{"compound": "Zr3SiC", "space_group": "Cmcm", "system": "(010) surface, ending in half a plane of Si over 2 Zr", "method": "r²SCAN", "work function Φ [eV]": 4.51}
{"compound": "C40 TaSi2", "space_group": "P6222", "system": "(22-43) surface", "experimental value": "TaSi2 (P6222): work function = 4.71 eV (298 K)", "method": "r²SCAN", "work function Φ [eV]": 4.47}
{"compound": "Ni3Sc2Si(10-10) slab", "space_group": "#194", "system": "4.3 Å slab", "method": "r2SCAN+rVV10", "work function Φ [eV]": 3.62}
{"compound": "Cs2TlMnCl6", "space_group": "Fm-3m", "system": "(110) surface, 14.9 Å film", "method": "HSE06", "work function Φ [eV]": 6.05}
{"compound": "Ca5Mg4Rh4", "space_group": "I4/m", "system": "(110) surface, ending in Ca over Rh", "method": "r²SCAN", "work function Φ [eV]": 2.67}
{"compound": "CaAg2IrF8", "space_group": "P2/m", "system": "(001) surface, ending in F over 2 Ag", "method": "r²SCAN", "work function Φ [eV]": 6.91}
{"compound": "Ho3Pt(001) slab", "space_group": "#62", "system": "Pt termination above Ho", "method": "r²SCAN", "work function Φ [eV]": 3.44}
{"compound": "Ge2NiTi(100) slab", "space_group": "#129", "system": "5.5 Å slab", "method": "PBEsol", "work function Φ [eV]": 4.56}
{"compound": "Fe7Ni2(0001) slab", "space_group": "#164", "system": "21.9 Å slab", "method": "PBEsol", "work function Φ [eV]": 4.07}
{"compound": "Nb2Pt", "space_group": "I4/mcm", "system": "(101) surface, 10.0 Å film", "method": "HSE06", "work function Φ [eV]": 4.33}
{"compound": "Mn2Si2Y(001) slab", "space_group": "#139", "system": "Y termination above Si", "method": "r²SCAN", "work function Φ [eV]": 3.03}
{"compound": "ordered Zr0.25Ti0.75(21-31) slab", "space_group": "#194", "method": "PBEsol", "work function Φ [eV]": 3.72}
{"compound": "MgCoAs", "space_group": "Pnma", "system": "(010) surface, 3.9 Å film", "method": "PBEsol", "work function Φ [eV]": 3.93}
{"compound": "Ge3LaNi(311) slab", "space_group": "#65", "system": "spin-restricted", "method": "r²SCAN", "work function Φ [eV]": 3.69}
{"compound": "AsSe3Te(113) slab", "space_group": "#11", "method": "r2SCAN+rVV10", "work function Φ [eV]": 4.93}
{"compound": "Al4ScV2(103) slab", "space_group": "#139", "method": "PBEsol", "work function Φ [eV]": 3.99}
{"compound": "BaSr3Pd", "space_group": "Cmc21", "system": "(110) surface, 14.8 Å film", "method": "WC", "remark": "doubtful: the cells may differ in a second way, such as a distortion that only some of them made, so their differences needn't come from the stated change", "work function Φ [eV]": 1.09}
{"compound": "half-Heusler AsMnNi(110) slab", "method": "r²SCAN", "work function Φ [eV]": 4.44}
{"compound": "Hf2S5TaTe", "space_group": "#8", "system": "freestanding sheet, 1 layer thick", "method": "LDA", "remark": "doubtful", "work function Φ [eV]": 5.07}
{"compound": "AsC2Hf4In(11-20) slab", "space_group": "#187", "system": "8.3 Å slab", "method": "HSE06", "work function Φ [eV]": 3.55}
{"compound": "Al3Ir(100) slab", "space_group": "#62", "system": "10.6 Å slab", "method": "HSE06", "work function Φ [eV]": 5.02}
{"compound": "AlAu2Zr3(100) slab", "space_group": "#227", "system": "a half layer of Zr termination above 2 Au", "method": "r²SCAN", "work function Φ [eV]": 4.25}
{"compound": "Zr3O", "space_group": "P6222", "system": "(20-23) surface", "method": "r²SCAN", "work function Φ [eV]": 2.98}
{"compound": "LaNRh2Si2(103) slab", "space_group": "#139", "system": "a half layer of N termination above Rh", "method": "r²SCAN", "work function Φ [eV]": 4.10}